formula; symmetry; system; functional; remark; result; lab value
CsAg2TiCl8; P-1, #2; -; r2SCAN+rVV10; -; "Cs 5p orbital occupancy per atom 6.0; Cs 5p-band center vs. VBM (occupied states) -6.91 eV; Ag 4d orbital occupancy per atom 9.7; Ag 4d-band center vs. VBM (occupied states) -2.84 eV; Ti 3d orbital occupancy per atom 2.4; Cl 3p orbital occupancy per atom 5.5"; -
MgTi2W; P4/mmm, #123; -; r2SCAN; -; lowest Γ-point phonon frequency excluding acoustic modes (imaginary reported as negative) 159.9 1/cm; -
SrWON2; P1; Li on Sr's site, site 1a at 0.74 0.77 0.75; r2SCAN with HSE06 band edges; -; "ε(0/−) − Ev 0.01 eV; Ec − ε(0/−) 1.40 eV"; -
orthorhombic WTe2; -; -; r2SCAN+D4; without LO-TO splitting; top zone-centre optical mode 240 1/cm; -
HfNbMnFe; P4mm, #99; -; r2SCAN; -; "N(EF) including spin-orbit coupling 0.28 per eV per atom; spin-orbit-corrected cohesive energy E_coh 5.08 eV/atom"; -
CaCu2GeSe4; I-42m; -; r2SCAN; -; "Pugh's ratio B/G 4.21; longitudinal wave speed cL 3.83 km/s; transverse acoustic velocity 1.63 km/s; Debye velocity 1.84 km/s; Debye temperature θD 190 K; glass limit of κ_lat 0.47 W/(m·K)"; -
GeNb3O6; P63/mcm; -; r2SCAN; -; formation energy per atom -2.2 eV/atom; -
CaCrF6; R-3, #148; -; PBEsol+U; -; static relative permittivity 6; -
K3PmDy2Se6; C2/m, #12; -; r2SCAN+rVV10 shifted to the HSE06 gap; 4f levels left out; "direct absorption onset at α = 1 μm⁻¹ 3.42 eV; theoretical energy difference ΔE (absorption onset minus band gap) 0.74 eV; direct absorption onset at α = 10 μm⁻¹ 3.54 eV; direct-transition absorption coefficient α(589 nm) 0.00 per μm; ideal solar cell efficiency for a 0.5 μm thick absorber with direct absorption only 1.3 %"; -
Li3UTe4; P2/c; -; HSE06; -; theoretical Eg (direct) 0.86 eV; -
Cu2CrSe4; P-42m, #111; atomically thin sheet, 2-layer stack; LDA; -; E_vac − E_CBM 5.0 eV; -
AgCu3Au3; I4mm, #107; -; r2SCAN+SOC; -; formation energy per atom 0.0 eV/atom; -
palmierite-type Sr3(PO4)2; -; Y-on-Sr substitution (Y_Sr), Wyckoff 3a (0, 0, 0), at the chemical potential limit that most favors the defect; r2SCAN with HSE06 band edges; -; "defect formation energy at the valence band maximum (q = +1) -3.41 eV; defect formation energy at the valence band maximum (q = 0) 3.06 eV; defect formation energy at the valence band maximum (q = -1) 8.86 eV; defect formation energy at the valence band maximum (q = -2) 15.63 eV; defect formation energy at the valence band maximum (q = -3) 21.96 eV"; -
Li3ScTi4Co2Ni3Ge5; P1, #1; -; r2SCAN's bands fitted to HSE06's (with spin-orbit coupling); -; band gap Eg used in the calculation (HSE06 including spin–orbit interaction, overlap counted as negative) 1.17 eV; -
Rb2KLaBr6; P21/c, #14; -; r2SCAN+rVV10; -; "electric field gradient (EFG) Vzz at rubidium nuclei -1.81 ×10²¹ V/m²; rubidium electric field gradient (EFG) asymmetry parameter 0.72; absolute value of the nuclear quadrupole coupling constant of rubidium 5.85 MHz; highest Rb NQR frequency 3.17 MHz; electric field gradient (EFG) Vzz at potassium nuclei 0.61 ×10²¹ V/m²; potassium electric field gradient (EFG) asymmetry parameter 0.37"; -
TiWIr6; P-6m2, #187; -; r2SCAN; -; DOS at the Fermi level 0.36 per eV per atom; -
CdAlSbS; R3m, #160; -; DD-RSH-CAM with spin-orbit coupling; -; theoretical minimum direct energy gap less the fundamental gap with the dielectric-dependent range-separated hybrid DD-RSH-CAM 0.00 eV; -
SrGeSeO6; P312, #149; -; r2SCAN; -; "O 2p orbital occupancy per atom 5.0; O 2p-band center vs. VBM (occupied states) -2.11 eV"; -
Ti4Co5Zn; P4/mmm, #123; -; r2SCAN; -; maximum sphere-projected spin moment 1.44 μ_B; -
amorphous Zr83La17 oxynitride with 5% N; -; -; r2SCAN; a learned potential made the glass; static dielectric constant 25.5; -
Ba2NiH5; P4/nmm, #129; -; r2SCAN; -; "theoretical Eg (direct) 0.49 eV; theoretical band gap including spin-orbit coupling 0.46 eV"; -
GaSb(001) surface; P42/mnm, #136; film 6.5 angstroms in thickness; vdW-DF-cx; doubtful; work function Φ 4.6 eV; GaSb (cubic, F-43m): work function 4.76 eV (300 K)
Y4N3F; Cmmm, #65; -; r2SCAN; metallic, and in good metals electrons carry most of the heat; "Pugh's ratio B/G 1.48; longitudinal wave speed cL 6.82 km/s; transverse acoustic velocity 4.06 km/s; Debye velocity 4.50 km/s; Debye temperature θD 547 K; glass limit of κ_lat 1.4 W/(m·K)"; -
ZnSe; -; Ni-on-Zn substitution (Ni_Zn); r2SCAN with HSE06 band edges; further charges may be stable; "zero-phonon line (ZPL) for hole capture at q = -1 1.83 eV; structural relaxation energy after a defect of charge -1 captures a hole 0.20 eV; ⟨ħω⟩ (h⁺ capture, initial q = -1) 21 meV; lower-bound Huang-Rhys factor for capture of a hole by the defect with charge -1 9.2; crossing-point barrier for nonradiative multiphonon hole capture by the center in charge state -1 3.37 eV; emission peak energy for radiative hole capture in charge state -1 1.63 eV"; -
glassy Ge29Sb34Te37 (at.%); -; -; r2SCAN with HSE06's shift; a learned potential made the glass; n at 1550 nm 5.394; -
KTl(SH)2; I4/m, #87; -; r2SCAN; -; "average net Bader charge per K atom 0.84 e; average net Bader charge per Tl atom 0.58 e; average net Bader charge per H atom -0.05 e; average net Bader charge per S atom -0.66 e"; -
tetragonal YC2; I4/mmm, #139; -; r2SCAN; -; "average net Bader charge per Y atom 1.97 e; average net Bader charge per C atom -0.98 e"; -
huanzalaite (MgWO4); -; W 4f, reference: tungsten, in space group 229; r2SCAN; -; "BE relative to the VBM 32.92 eV; core-level binding energy shift 1.52 eV; initial-state component of the XPS chemical shift -0.14 eV; screening contribution to the core-level shift 1.66 eV"; -
Mg7Si8O22(O2); C2/m, #12; hole carriers; HSE06 with spin–orbit coupling; The holes are so heavy that they may hop rather than move in bands, which the calculation assumes; "thermopower at 600 K for a doping level of 1e+18 cm⁻³ 724 μV K⁻¹; thermopower at 600 K for a doping level of 1e+19 cm⁻³ 525 μV K⁻¹; thermopower at 600 K for a doping level of 1e+20 cm⁻³ 325 μV K⁻¹; thermopower at 600 K for a doping level of 1e+21 cm⁻³ 107 μV K⁻¹"; -
Cu5Au6Ge; Cmmm; -; r2SCAN; -; "NN Cu–Au separation 2.67 angstrom; NN Au–Ge separation 2.74 angstrom"; -
SrLa2Te4; I-42d; -; r2SCAN+rVV10; -; "valence-band hole effective mass within the ab plane 0.53 m_e; m*h,∥c 5.4 m_e"; -
GeSc4Se7; P-3m1; -; M08-HX; -; theoretical Eg (direct) 4.064 eV; -